First-principles data

According to r2SCAN+rVV10, an AlSb (110) (F-43m)/CdSnAs2 (110) (I-42d) stack, fit 4 has a work of separation (WoS) of 0.88 J m-2, a shortest interfacial contact distance of 2.44 Å and an interface dipole energy of -0.01 eV.
At the r2SCAN+rVV10 level, a Co2MnSi (111) (Fm-3m)/RuAl2 (001) (Fddd) stack (remark: this method failed a lab check: work of separation) shows a work of interfacial separation of 3.13 J m-2.
At the r2SCAN+rVV10 level, Mo(110) on Mo2C(111) (ζ-Fe2N structure) shows a work of separation (WoS) of 4.38 J m-2, a Wad (capped at 2γ_metal) of 4.38 J m-2, a θc of 73 deg and an interfacial distance of 1.69 Å.
According to r2SCAN+rVV10, an IrO2 (101) (P4_2/mnm)/As2S3 (010) (P2_1/c) stack (remark: this method failed a lab check: work of separation) has a work of interfacial separation of 0.84 J m-2.
According to r2SCAN+rVV10, Cu3Au (111)/rock salt-type TiN (001) has a work of separation (WoS) of 1.74 J m-2, a Wad (capped at 2γ_metal) of 1.74 J m-2, a θc of 86.1 deg and an interfacial distance of 2.57 Å.
At the r2SCAN+rVV10 level, a KYS2 (10-14) (R-3m)/KLuS2 (10-14) (R-3m) stack shows a work of interfacial separation of 1.12 J m-2, a shortest interfacial contact distance of 2.71 Å and an interface dipole potential of -0.0935 eV.
According to r2SCAN+rVV10, P21/c Pb2O3(100) on I-42d CuAlSe2(110) has a work of interfacial separation of 0.94 J m-2, a shortest interfacial contact distance of 1.74 Å and an interface dipole potential of -1.11 eV.
According to r2SCAN+rVV10, a MgBr2 (0001) (P-3m1)/Cd2GeAs4 (100) (Pnma) stack has a work of interfacial separation of 0.225 J m-2, a shortest interfacial contact distance of 3.55 Å and an interface dipole potential of -0.287 eV.
According to r2SCAN+rVV10, a TiN (100) (Fm-3m)/Be (0001) (P6_3/mmc) stack has a work of interfacial separation of 1.61 J m-2, a shortest interfacial contact distance of 1.74 Å and a Φ(TiN) − Φ(Be) of -2.58 eV.
According to r2SCAN+rVV10, a Na2Te (111) (Fm-3m)/Ga2O3 (0001) (R-3c) stack has a work of interfacial separation of 1.57 J m-2, a shortest interfacial contact distance of 2.32 Å and an interface dipole potential of -2.64 eV.
According to r2SCAN+rVV10, a C (0001) (P6_3/mmc)/Co2Si (101) (Pnma) stack has a work of interfacial separation of 0.63 J m-2, a shortest interfacial contact distance of 2.02 Å and a Φ(C) − Φ(Co2Si) of -0.75 eV.
At the r2SCAN+rVV10 level, a VIr3 (111) (Pm-3m)/TmTl (111) (Pm-3m) stack shows a work of interfacial separation of 3.36 J m-2, a shortest interfacial contact distance of 2.80 Å and a Φ(VIr3) − Φ(TmTl) of 1.31 eV.
According to r2SCAN+rVV10, a CuAlO2 (11-20) (P6_3/mmc)/HfO2 (210) (Pca2_1) stack has a work of interfacial separation of 2.14 J m-2, a shortest interfacial contact distance of 1.75 Å and an interface dipole potential of -0.35 eV.
According to r2SCAN+rVV10, a BeO (10-10) (P6_3mc)/TcP3 (100) (Pnma) stack has a work of interfacial separation of 0.62 J m-2, a shortest interfacial contact distance of 1.85 Å and an interface dipole potential of -0.93 eV.
According to r2SCAN+rVV10, C2/m Al2O3(100) on C2/m AlNbO4(001) has a work of interfacial separation of 1.32 J m-2, a shortest interfacial contact distance of 1.85 Å and an interface dipole potential of -0.409 eV.
According to r2SCAN+rVV10, Cu3Au (111)/rock salt-type VN (001) has a work of separation (WoS) of 1.62 J m-2, a Wad (capped at 2γ_metal) of 1.62 J m-2, a θc of 90.4 deg and an interfacial distance of 2.21 Å.
At the r2SCAN+rVV10 level, R-3c Ga2O3(01-12) on P63mc ZnO(10-10) shows a work of interfacial separation of 1.35 J m-2, a shortest interfacial contact distance of 1.94 Å and an interface dipole potential of -0.11 eV.
At the r2SCAN+rVV10 level, R-3m Ge4As2Te7(0001) on F-43m GaAs(111)A, fit 2 shows a work of interfacial separation of 0.444 J m-2, a shortest interfacial contact distance of 2.97 Å and an interface dipole potential of -0.315 eV.
At the r2SCAN+rVV10 level, I4/mmm TiAl3(112) on Pnma Nb2C(100) shows a work of interfacial separation of 3.77 J m-2, a shortest interfacial contact distance of 2.07 Å and a Φ(TiAl3) − Φ(Nb2C) of 0.927 eV.
According to r2SCAN+rVV10, a ScNbO4 (110) (P2/c)/HfO2 (110) (Fm-3m) stack has a work of interfacial separation of 3.07 J m-2, a shortest interfacial contact distance of 2.01 Å and an interface dipole potential of 0.887 eV.
According to r2SCAN+rVV10, a TiAl3 (001) (I4/mmm)/BaNb2O6 (021) (C222_1) stack (remark: this method failed a lab check: work of separation) has a work of interfacial separation of 1.06 J m-2.
At the r2SCAN+rVV10 level, a MoP (10-11) (P-6m2)/W (110) (Im-3m) stack, fit 4 shows a work of interfacial separation of 4.93 J m-2, a shortest interfacial contact distance of 2.48 Å and a Φ(MoP) − Φ(W) of -0.788 eV.
According to r2SCAN+rVV10, a Fe3Al (111) (Fm-3m)/Ru (0001) (P6_3/mmc) stack has a work of interfacial separation of 4.34 J m-2, a shortest interfacial contact distance of 2.39 Å and a Φ(Fe3Al) − Φ(Ru) of -1.33 eV.
At the r2SCAN+rVV10 level, F-43m GaP(100) on Pnma BaCO3(101) shows a work of interfacial separation of 0.721 J m-2, a shortest interfacial contact distance of 1.99 Å and an interface dipole potential of 2.25 eV.
According to r2SCAN+rVV10, Pt (001)/Si3N4 (0001) (β-silicon nitride type) (remark: this method failed its lab check) has a work of separation (WoS) of 2.32 J m-2, a Wad (capped at 2γ_metal) of 2.32 J m-2 and a θc of 94 deg.
At the r2SCAN+rVV10 level, Cmcm Sr2Ta2O7(010) on Cmc21 Sr2Nb2O7(010) shows a work of interfacial separation of 1.28 J m-2, a shortest interfacial contact distance of 2.49 Å and an interface dipole potential of -0.0617 eV.
According to r2SCAN+rVV10, Fm-3m Pt(110) on P63/mmc AgAlO2(10-10) (remark: this method failed a lab check: work of separation) has a work of interfacial separation of 1.56 J m-2.
At the r2SCAN+rVV10 level, a MoTe2 (0001) (P6_3/mmc)/Rb2PbCl6 (111) (Fm-3m) stack shows a work of interfacial separation of 0.288 J m-2, a shortest interfacial contact distance of 3.77 Å and an interface dipole potential of -0.935 eV.
According to r2SCAN+rVV10, an AlInN2 (010) (Pmc2_1) [wurtzite (10-10)]/Ag2ZnSnS4 (001) (I-42m) stack has a work of interfacial separation of 1.05 J m-2, a shortest interfacial contact distance of 2.15 Å and an interface dipole potential of -0.03 eV.
At the r2SCAN+rVV10 level, Sc (0001)/fluorite-type SrF2 (111) (remark: this method failed a lab check: a work of adhesion's change between two substrates) shows a work of separation (WoS) of 0.720 J m-2, a Wad (capped at 2γ_metal) of 0.717 J m-2 and a θc of 121 deg.
According to r2SCAN+rVV10, a LuNiSb (110) (F-43m)/MgO (100) (Fm-3m) stack has a work of interfacial separation of 0.865 J m-2, a shortest interfacial contact distance of 2.32 Å and an interface dipole potential of 1.80 eV.
At the r2SCAN+rVV10 level, Cu (001)/rutile-type SnO2 (101) (remark: this method failed a lab check: a work of adhesion's change between two substrates) shows a work of separation (WoS) of 1.90 J m-2, a Wad (capped at 2γ_metal) of 1.90 J m-2 and a θc of 93 deg.